DFT results

r²SCAN run on Li₃Pt₂Bi₂ in #115 finished: unit cell volume = 131.9 Å³, number of atoms in the cell = 7
TM run on TaRu₃ in #221 finished: unit-cell volume (Z = 1) = 58.04 Å³
r²SCAN run on La6CoZnIn2 in R-3 finished: volume of the unit cell (hexagonal axes, 30 atoms) = 873.9 Å³
r²SCAN+rVV10 run on Sn₂SSe₃ in #25 finished: cell volume V = 314.0 Å³, number of formula units Z = 2
r²SCAN run on Al8P5Bi3 in Amm2 finished: conventional cell volume (32 atoms) = 777.7 Å³
r²SCAN run on Sc4RuCo in I422 finished: volume of the conventional unit cell = 230.0 Å³, number of atoms in the cell = 12
r²SCAN run on BaTe3O7 in P21/c finished: cell volume V = 732.6 Å³, number of formula units Z = 4
PET-OMat-S (machine-learned potential) run on Cd₄As₂S in #156 finished: unit-cell volume = 213.1 Å³, number of atoms in the cell = 7
LAK run on weissbergite (TlSbS2) in P-1 (remark: it relaxed far from the starting structure) finished: conventional cell volume (16 atoms) = 493.3 Å³
GGA-PBE run on LiB₆C in #38 finished: volume of the conventional unit cell (Z = 4) = 239.0 Å³, volume per atom = 7.470 Å³
r²SCAN run on Co₃Be₅B in #189 finished: unit cell volume (9 atoms) = 72.90 Å³
HSEsol run on MgCd2WO6 in R3 finished: cell volume (hexagonal axes) = 355.5 Å³, number of formula units Z = 3